Task: estimate the r2SCAN result for Fe2AcGe2 (I4/mmm, #139).
Answer: cell volume (Z = 2) 196.0 Å³

Q: What does PBEsol+U give for YCo2Ge2 (I4/mmm)?
A: The cell volume (10 atoms) is 152.5 Å³.

Task: estimate the r2SCAN+U result for Ni3GeO5 (C2/m, #12).
Answer: cell volume 357.1 Å³, number of formula units Z 4 and volume per atom 9.920 Å³

Q: What does SevenNet-0 (machine-learned potential) give for Ag2BiSb (P-6m2)?
A: The cell volume is 101.4 Å³, the number of formula units Z is 1 and the volume per atom is 25.36 Å³.